First-principles data

compound & symmetry & case & functional & remark & result \\
\hline
strontium tungsten oxide (Sr₃W₂O₉) & C2/c & N_O, 8f site at (0.16, 0.01, 0.41), most favorable growth conditions for the defect & r²SCAN with HSE06 band edges & further charges may be stable & charge-state +3 formation energy (EF at the VB maximum) -4.26 eV; charge-state +2 formation energy (EF at the VB maximum) -2.14 eV; charge-state +1 formation energy (EF at the VB maximum) 0.15 eV; charge-state 0 formation energy (EF at the VB maximum) 2.51 eV; charge-state -1 formation energy (EF at the VB maximum) 3.92 eV \\
lanthanum yttrium nickel oxide (LaYNi₂O₅) & Pm & - & PET-MAD-S 1.6 (machine-learned potential) & - & Hill shear modulus 55.58 GPa; Hill-averaged Young's modulus 147.5 GPa; maximum phonon frequency at Γ (simulation cell) 611.5 cm⁻¹; energy of mixing ΔE_mix (reference states: La₂Ni₂O₅ and Y₂Ni₂O₅, both in space group P42/m) 13.16 meV/atom; polycrystalline Poisson's ratio ν (Hill average) 0.327; longitudinal sound velocity vl (polycrystalline) 5.818 km s⁻¹ \\
Nd₂Fe₄Ir₁₃ intermetallic & R3m & - & r²SCAN & 4f moments left out & largest atomic magnetic moment 3.40 Bohr magnetons; magnetic polarization J 0.00 T; absolute DOS spin polarization at EF 0.00 %; energy gain of the FM state over the most stable alternative spin configuration -41 meV per magnetic atom \\
caesium borohydride (CsBH₄) & P4₂/nmc & - & r²SCAN & - & ΔE(VB1–VB2) 0.00 eV \\
TaRu2In & P4/mmm & (110) surface, 9.0 Å film & HSEsol & - & calculated Eg 0.0 eV \\
YP3O9 & Cc & - & r²SCAN & - & average on-site harmonic force constant for yttrium 251 N/m; average on-site harmonic force constant for phosphorus 1048 N/m; average on-site harmonic force constant for oxygen 395 N/m \\
beta-BaZr(PO₄)₂ & - & V_O, Wyckoff position 2d (1/3, 2/3, 0.05), most favorable growth conditions for the defect & r²SCAN with HSE06 band edges & further charges may be stable; The perfect crystal gains by a distortion that a defect or a carrier set off in another calculation, so it is probably unstable at 0 K, and these numbers are for the undistorted form & charge-state +2 formation energy (EF at the VB maximum) -4.09 eV; charge-state +1 formation energy (EF at the VB maximum) -1.88 eV; charge-state 0 formation energy (EF at the VB maximum) 0.91 eV \\
Mg₅ZnGa intermetallic & P4/mmm & - & r²SCAN & - & zz component of the Zn electric-field-gradient tensor in its principal axis system 2.30 ×10²¹ V/m²; η of the EFG at Zn 0.00; Zn quadrupolar coupling magnitude 6.79 MHz; max. NQR freq. (Zn) 2.04 MHz; zz component of the Ga electric-field-gradient tensor in its principal axis system 3.43 ×10²¹ V/m²; η of the EFG at Ga 0.00 \\
strontium titanium nitride (SrTiN₂) & P4/nmm & electron transport & HSE06+SOC & - & 300 K Seebeck coefficient when doped to 1e+18 carriers per cubic centimeter -468 μV K⁻¹; 300 K Seebeck coefficient when doped to 1e+19 carriers per cubic centimeter -270 μV K⁻¹; 300 K Seebeck coefficient when doped to 1e+20 carriers per cubic centimeter -83 μV K⁻¹ \\
lanthanum cobalt gallium boride (LaCo₂Ga₂B) & P4/mmm & - & r²SCAN & - & μ_La 0.04 Bohr magnetons; μ_Co 0.91 Bohr magnetons; μ_B -0.04 Bohr magnetons \\
C₁₂H₈N₄S & C2/c & - & r²SCAN+rVV10 & - & V/N 10 Å³/atom \\
Sc3Ni2Rh & P4/mmm & - & r²SCAN & - & CIE L* 67; a* value 10; CIELAB b* 4; C* value in CIELAB color space 11 \\
tantalum ruthenium boride (Ta₃Ru₅B₂) & P4/mbm & electron transport & r²SCAN+SOC & The undoped crystal's own electrons and holes change the coefficient by 10 μV/K or more up to 10²¹ per cm³ at 300 K, up to 10²¹ at 600 K and up to 10²¹ at 900 K, and the second set's often at heavier doping and lower temperature too. Those values hang on the overlap, and on giving electrons and holes the same relaxation time. r2SCAN can close a real gap. HSE06 gives these bands no gap & maximum S²σ/τ at 300 K 0.11 ×10¹⁰ W/(m K² s); maximum S²σ/τ at 600 K 0.46 ×10¹⁰ W/(m K² s); maximum S²σ/τ at 900 K 1.6 ×10¹⁰ W/(m K² s) \\
Au4Al2Sn3BiSb2 & I-42m & - & optB86b-vdW & doubtful: it includes the strain energy of another functional's geometry & ΔHf -0.1 eV/atom \\
ordered Ta₀.₇₅Nb₀.₂₅As₀.₅P₀.₅ & Cm & - & PBEsol & - & ΔHf -0.8 eV/atom \\
CuAlSe₂(101) contacted by NiMnSb(110) & - & - & r²SCAN+rVV10 with HSE06 band edges & this method failed a lab check: a barrier's change between two metals on one substrate & n-type barrier height 1.20 eV; p-type barrier height 1.11 eV \\
Ni₂B(101) deposited on cubic TaN(100) & - & - & r²SCAN+rVV10 & - & work of separation 3.63 J/m^2; closest atomic contact across the interface 2.02 Å; work function of Ni₂B minus that of TaN 2.03 eV \\
CrFe₇Al₄ intermetallic & P3̄m1 & - & r²SCAN & - & nearest-neighbour spacing d(Fe–Fe) 2.41 Å; closest Fe–Al contact distance 2.46 Å; closest Cr–Fe contact distance 2.51 Å \\
K2 S5 Sb1 V1 & P2₁/m & - & r²SCAN+rVV10 & - & V/N 28 Å³/atom \\
La₆NiRh₂ intermetallic & P2₁/c & - & r²SCAN & - & resistivity–mean free path product along the worst axis 30.7 ×10⁻¹⁶ Ω m²; spin polarization of the current 4 % \\
half-Heusler TaFeSb & F4̄3m & temperature: 300 K & r²SCAN & - & median phonon mean free path for heat conduction 65 nm; v_median of heat-carrying phonons 2.8 km s⁻¹; median lifetime of heat-carrying phonons 23 ps \\
tin diselenide (SnSe₂) & Pbcn & - & LDA & - & frequency of the lowest Γ-point optical mode (negative values denote imaginary frequencies) -34.80 cm⁻¹ \\
ordered GaGeTe₀.₅S₀.₅ & P2/m & - & r²SCAN+D3(BJ) & doubtful: the cells may differ in a second way, such as a distortion that only some of them made, so their differences needn't come from the stated change & calculated Eg 0.8 eV \\
Mg5NiPd6 & Immm & - & r²SCAN & - & density of electronic states at εF 0.41 per eV per atom \\
Sn(101) deposited on CrB(010), coincidence cell 3 & - & - & r²SCAN+rVV10 & - & work of separation 3.07 J/m^2; closest atomic contact across the interface 2.59 Å; work function of Sn minus that of CrB 0.201 eV \\
Tl2BrCl & P4/mmm & - & r²SCAN+rVV10 & - & Cl quadrupolar coupling magnitude 0.026 MHz; max. NQR freq. (Cl) 0.013 MHz \\
Cl1 O2 Sb1 Zn1 & P2₁/m & - & r²SCAN+rVV10 & - & me* (9° from [101̄]) 0.54 m₀; effective electron mass in the b direction 0.68 m₀; me* (22° from [101]) 0.87 m₀ \\
Nb3Cu4Si4 & Immm & - & r²SCAN & - & Nb 4d partial density of states at the Fermi level per eV per Nb atom 0.88; Cu 3d partial density of states at the Fermi level per eV per Cu atom 0.081; Si 3p partial density of states at the Fermi level per eV per Si atom 0.093 \\
CoIrPd intermetallic & Pmmn & - & r²SCAN & - & imaginary part of the interband dielectric function at 3 eV 15; imaginary part of the interband dielectric function at 5 eV 5.8 \\
calcium metaniobate (CaNb₂O₆) & P2₁/c & - & r²SCAN & - & total magnetic moment per atom 0.0 μB/atom \\
Th₃Pd₁₂Hg intermetallic & Im3̄m & - & r²SCAN & - & total magnetic moment per atom 0.0 μB/atom \\
Ir₃Ga₂Al intermetallic & P4/mmm & - & PET-MAD-S 1.6 (machine-learned potential) & - & ΔHf -0.6 eV/atom \\